formula	space group	functional	remark	result
Ta₅CrC₆	C2/m	DFT (PBEsol)	-	volume of the conventional unit cell 255.7 Å³; number of atoms in the cell 24
Ir3Co4	Imm2	SevenNet-0 (machine-learned potential)	not the ground state	cell volume 177.1 Å³; number of formula units Z 2
Y₂GaTe	R3̄m	PET-MAD-S 1.6 (machine-learned potential)	-	unit-cell volume (hexagonal axes) 335.7 Å³; number of atoms in the cell 12; volume per atom 27.98 Å³
Nb₃Zn	Pm3̄n	hybrid DFT (HSE06)	-	unit cell volume 135.5 Å³; number of formula units Z 2